Simulation summary

ZnMg₂Te₃ (space group #44) was studied in G₀W₀@r2SCAN (with r2SCAN's spin-orbit coupling added), where its computed direct QP gap (G₀W₀+SOC) equals 3.22 eV and its smallest vertical gap minus band gap by single-shot GW including spin-orbit effects equals 0.00 eV.
Ag3Ga(PO4)2 (space group C2/m) was studied in G₀W₀@r2SCAN (with r2SCAN's spin-orbit coupling added), where its computed direct QP gap (G₀W₀+SOC) equals 3.91 eV and its smallest vertical gap minus band gap by single-shot GW including spin-orbit effects equals 0.19 eV.
Within G₀W₀@r2SCAN (with r2SCAN's spin-orbit coupling added), CuPt-ordered Ga₀.₅Al₀.₅As is found to have a computed direct QP gap (G₀W₀+SOC) of 1.82 eV and a smallest vertical gap minus band gap by single-shot GW including spin-orbit effects of 0.00 eV.
NbSI₂ (space group #5) was studied in G₀W₀@r2SCAN (with r2SCAN's spin-orbit coupling added), where its computed direct QP gap (G₀W₀+SOC) equals 1.40 eV and its smallest vertical gap minus band gap by single-shot GW including spin-orbit effects equals 0.01 eV.
ordered Na₀.₅Li₀.₅Ca₂SbO (space group #123) was studied in G₀W₀@r2SCAN (with r2SCAN's spin-orbit coupling added), where its computed direct QP gap (G₀W₀+SOC) equals 1.75 eV and its smallest vertical gap minus band gap by single-shot GW including spin-orbit effects equals 0.00 eV.
Within G₀W₀@r2SCAN (with r2SCAN's spin-orbit coupling added), Au2SnO3 (space group P212121) is found to have a computed direct QP gap (G₀W₀+SOC) of 1.29 eV and a smallest vertical gap minus band gap by single-shot GW including spin-orbit effects of 0.03 eV.
Ba3(AsO4)2 (space group R-3m) was studied in G₀W₀@r2SCAN (with r2SCAN's spin-orbit coupling added), where its computed direct QP gap (G₀W₀+SOC) equals 7.53 eV and its smallest vertical gap minus band gap by single-shot GW including spin-orbit effects equals 0.21 eV.
Within G₀W₀@r2SCAN, Si₂O₇B₂ (space group #5) is found to have a computed direct QP gap (G₀W₀+SOC) of 9.66 eV and a smallest vertical gap minus band gap by single-shot GW including spin-orbit effects of 0.07 eV.
CaV2O6 (space group Pmn21) was studied in G₀W₀@r2SCAN, where its computed direct QP gap (G₀W₀+SOC) equals 2.54 eV and its smallest vertical gap minus band gap by single-shot GW including spin-orbit effects equals 0.00 eV.
Within G₀W₀@r2SCAN (with r2SCAN's spin-orbit coupling added), GaN₃O₆ (space group #167) is found to have a computed direct QP gap (G₀W₀+SOC) of 7.13 eV and a smallest vertical gap minus band gap by single-shot GW including spin-orbit effects of 0.00 eV.
Within G₀W₀@r2SCAN (with r2SCAN's spin-orbit coupling added), aluminum molybdate (space group #60) is found to have a computed direct QP gap (G₀W₀+SOC) of 6.64 eV and a smallest vertical gap minus band gap by single-shot GW including spin-orbit effects of 0.05 eV.
Within G₀W₀@r2SCAN, BPON2 (space group Cc) is found to have a computed direct QP gap (G₀W₀+SOC) of 8.34 eV and a smallest vertical gap minus band gap by single-shot GW including spin-orbit effects of 0.06 eV.
Bi₂BaO₆ (space group #162) was studied in G₀W₀@r2SCAN (with r2SCAN's spin-orbit coupling added), where its computed direct QP gap (G₀W₀+SOC) equals 3.29 eV and its smallest vertical gap minus band gap by single-shot GW including spin-orbit effects equals 0.05 eV.
C₃N₃F₃ (space group #15) was studied in G₀W₀@r2SCAN, where its computed direct QP gap (G₀W₀+SOC) equals 8.99 eV and its smallest vertical gap minus band gap by single-shot GW including spin-orbit effects equals 0.05 eV.